First-principles data

Calculations on CoAl₂Ge₂ (C2/m) with r2SCAN yield a conventional cell volume (20 atoms) of 308.9 Å³.

With r2SCAN, we obtain for LiTaCoAl (F4̄3m) a volume of the unit cell of 205.5 Å³ and a number of formula units Z of 4.

Calculations on KAlSe2 (I-42d) with LAK yield a cell volume V (Z = 4) of 465.7 Å³.

Calculations on TiNiSi (C2/m) with HSE03 yield a unit cell volume (Z = 4) of 156.9 Å³ and a volume per atom of 13.08 Å³.

Calculations on Co₃Pb (Cmcm) with r2SCAN (remark: doubtful: it relaxed to a cell whose proportions differ from the given one's by over 8%) yield a unit-cell volume of 237.3 Å³ and a number of formula units Z of 4.

With r2SCAN, we obtain for cesium tetrabromogallate (Pnma) a unit cell volume of 936.1 Å³ and a number of atoms in the cell of 24.

Calculations on MgIn₂SnS₄ (I4̄2m) with HSE06 yield a volume of the conventional unit cell of 405.6 Å³ and a number of formula units Z of 2.

Calculations on Al4GeSb2Te (I-42m) with MACE-MPA-0 (machine-learned potential) yield a unit-cell volume of 457.2 Å³ and a number of formula units Z of 2.

Calculations on SrRh₃Si₂ (Imma) with r2SCAN yield a unit cell volume (Z = 4) of 395.0 Å³.

Calculations on hcp magnesium (P6₃/mmc) with PBE yield a unit cell volume (2 atoms) of 45.64 Å³.

Calculations on SrCaAg2 (Fm-3m) with LDA yield a cell volume V of 398.6 Å³ and a number of formula units Z of 4.

With PBE, we obtain for cobalt (Fm3̄m) a conventional cell volume (4 atoms) of 43.90 Å³.